Computed values

Compound; Space group; Case; Theory; Result
ZnSnSbAs; Cc; temp. 300 K; r2SCAN+rVV10; "ω at 50% κ_ph accumulation (100 nm grains) 53 cm^-1; ω at 90% κ_ph accumulation (100 nm grains) 111 cm^-1"
InAlMoO6 (indium aluminum molybdenum oxide); P42nm; -; DFT-r2SCAN; "band gap pressure coefficient 4.4 meV/GPa; computed slope of E_g versus the natural logarithm of volume -0.92 eV; computed rate of change of the minimum vertical gap with the natural logarithm of volume -0.92 eV; bulk modulus 210 GPa"